First-principles data

r²SCAN gives hexagonal Mg3RhPt2In3 in #189 an E_hull of 55 meV/atom, an atomisation energy per atom of 3.83 eV atom⁻¹, a N(E_F) of 0.36 per eV per atom, an unenhanced Sommerfeld coefficient γ of 7.65 mJ/(mol K²), a density of 9.03 g/cm3 and an energy of formation including the spin-orbit interaction of -0.569 eV atom⁻¹.
r²SCAN gives orthorhombic Sr3InGaSi2 in #44 an E_hull of 42 meV/atom, an atomisation energy per atom of 3.39 eV atom⁻¹, a N(E_F) of 0.27 per eV per atom, an unenhanced Sommerfeld coefficient γ of 4.41 mJ/(mol K²) and a density of 4.19 g/cm3.
r²SCAN gives NbPdZn in Cmcm an E_hull of 67 meV/atom, an atomisation energy per atom of 4.33 eV atom⁻¹, a N(E_F) of 0.45 per eV per atom, an unenhanced Sommerfeld coefficient γ of 3.21 mJ/(mol K²) and a density of 9.56 g/cm3.
r²SCAN predicts that tetragonal Ti4ZnBi2 in #140 has an E_hull of 0.0 meV/atom, an atomisation energy per atom of 3.81 eV atom⁻¹, a N(E_F) of 0.62 per eV per atom, an unenhanced Sommerfeld coefficient γ of 10.29 mJ/(mol K²), a density of 7.92 g/cm3 and an energy of formation including the spin-orbit interaction of -0.245 eV atom⁻¹.